Computed values

| Crystal | Space group | Functional | Remark | Result |
|---|---|---|---|---|
| ZrSi2O6 | C222, #21 | DFT (PBE) | - | unit cell volume (Z = 2) 315.6 Å³; volume per atom 17.53 Å³ |
| aluminium tantalate (AlTaO4) | P2/c, #13 | CHGNet 0.3.0+D3(BJ) (machine-learned potential) | - | conventional cell volume 121.6 Å³; number of atoms in the cell 12 |
| BaAg2Si2 | I4/mmm, #139 | PBEsol+D3(BJ) | - | cell volume 201.3 Å³; number of atoms in the cell 10 |
| Ta6TiSiC4 | P-6m2, #187 | DFT (PBE) | - | cell volume V (12 atoms) 160.9 Å³; volume per atom 13.41 Å³ |
| Ra2LaBiO6 | C2/m, #12 | PET-MAD-S 1.6 (machine-learned potential) | - | volume of the unit cell (Z = 2) 353.2 Å³ |
| Au2SbAsS4 | P1, #1 | OFR2 | - | conventional cell volume 197.1 Å³; number of formula units Z 1 |
| TaNbS5 | I4mm | revPBE | - | cell volume 486.9 Å³; number of formula units Z 2 |
| PtAg5 | P2/m, #10 | EAM (force field) | - | volume of the unit cell 97.70 Å³; number of formula units Z 1; volume per atom 16.28 Å³ |
| Cs2CrI4 | P4/mmm | r²SCAN+rVV10 | - | unit-cell volume 352.0 Å³; number of atoms in the cell 7 |
| LaHfSbO6 | P312, #149 | MS1 | - | cell volume V (9 atoms) 130.2 Å³ |
| GdAg2 | I4/mmm, #139 | vdW-DF-cx | - | conventional cell volume (Z = 2) 127.0 Å³; volume per atom 21.17 Å³ |
| Sr2MgZnN | P4/mmm | HSE06 hybrid DFT | - | cell volume 121.5 Å³; number of formula units Z 1 |
| orthorhombic tridymite (silicon dioxide) | C222_1, #20 | DFT (PBE) | - | cell volume 376.5 Å³; number of atoms in the cell 24 |
| LaTaON2 | Imma | DFT (PBE) | - | cell volume V (Z = 4) 267.2 Å³ |
| TiNiAl2 | I4/mmm, #139 | r2SCAN meta-GGA | doubtful | volume of the unit cell 111.5 Å³; number of atoms in the cell 8 |
| CsCl-type LaZn | Pm-3m, #221 | r2SCAN meta-GGA | - | volume of the conventional unit cell 52.87 Å³; number of formula units Z 1 |
| magnesium metasilicate (MgSiO3) | P2_1/c, #14 | r2SCAN meta-GGA | - | unit cell volume 835.2 Å³; number of atoms in the cell 80; volume per atom 10.44 Å³ |
| Ba4CaTe5 | R-3m, #166 | MACE-MPA-0 (machine-learned potential) | - | conventional cell volume (hexagonal axes) 1257 Å³; number of atoms in the cell 30 |
| CeHfF7 | P2_1, #4 | r²SCAN+U | - | unit cell volume 305.8 Å³; number of atoms in the cell 18 |
| gamma-CuI | F-43m | r²SCAN+D4 | - | volume of the conventional unit cell (Z = 4) 215.2 Å³ |
| ZnNi7Ge12O32 | Cm, #8 | r²SCAN+U | - | cell volume (104 atoms) 1065 Å³ |
| LaScCo2Te2 | P-4m2 | DFT (PBE) | - | unit cell volume (Z = 1) 127.1 Å³; volume per atom 21.18 Å³ |
| Zr4NiIr | I422, #97 | r2SCAN meta-GGA | - | volume of the conventional unit cell (Z = 2) 230.8 Å³ |
| Pt3Al2 | P-3m1, #164 | r2SCAN meta-GGA | - | unit cell volume 77.50 Å³; number of formula units Z 1 |
| zinc-blende beryllium sulphide | F-43m, #216 | DFT (PBEsol) | - | unit-cell volume (8 atoms) 113.5 Å³; volume per atom 14.18 Å³ |
| Ca5Mg | P4/mmm | r2SCAN meta-GGA | - | cell volume V 236.1 Å³; number of formula units Z 1; volume per atom 39.35 Å³ |
| CdZnTe2 | I-42d, #122 | r2SCAN meta-GGA | - | volume of the conventional unit cell 507.2 Å³; number of formula units Z 4 |
| In2AlSbAs2 | I-4m2 | PET-MAD-S 1.6 (machine-learned potential) | - | cell volume V (Z = 2) 340.6 Å³ |
| Heusler Fe2VSn | - | vdW-DF-cx | - | unit cell volume (Z = 4) 209.4 Å³; volume per atom 13.09 Å³ |
| Sb2SSe2 | R3m, #160 | HSE06+D3 | - | unit cell volume (hexagonal axes) 392.4 Å³; number of formula units Z 3 |
| MgScY | I4mm, #107 | BEEF-vdW | - | unit-cell volume (Z = 2) 158.4 Å³; volume per atom 26.40 Å³ |
| δ2-molybdenum mononitride | - | DFT-LDA | - | conventional cell volume 38.77 Å³; number of atoms in the cell 4 |